DFT results

Co6NiTa2Sn2 [P3m1] by HSE06 -> unit-cell volume (Z = 1) 146.9 Å³
Au4CuSn4 [I-42m] by PBEsol -> conventional cell volume 386.1 Å³, number of formula units Z 2
CaCu5-type LaNi5 [P6/mmm] by optB88-vdW -> conventional cell volume (6 atoms) 85.70 Å³, volume per atom 14.28 Å³
NaLa2BiTeSe [P-3m1] by rev-vdW-DF2 -> volume of the conventional unit cell (12 atoms) 393.5 Å³, volume per atom 32.79 Å³